Crystal  Symmetry  Method  Remark  Total magnetic moment per formula unit [μB]
BaRhBiO6  P312  DFT-HSE06  another spin order may be lower  2.00
SrCaSc₂O₅  #63  DFT-r2SCAN  -  0.00
Ca5Al6O14  Cmc21  DFT-HSE06  -  0.00
HgAs  P-3m1  r2SCAN+D4  -  0.00
Rb₂TlCeSe₄  #10  r2SCAN+rVV10  -  0.00
CdI2-type FeBr₂  -  r2SCAN+rVV10  other calculations of this phase find no net moment  4.00
MgH₂  #205  DFT-HSE06  -  0.00
(C₄H₄N₂)(C₂Cl₂)  #47  r2SCAN+D4  -  0.00
Zr₆CoIn₂  #189  DFT-r2SCAN  -  1.64
Mn₂Ge₃  #164  DFT-r2SCAN  -  0.00
Bi2Cu2O5  Pcc2  r2SCAN+rVV10  -  0.00
NiO₂  #141  r2SCAN+U  -  0.00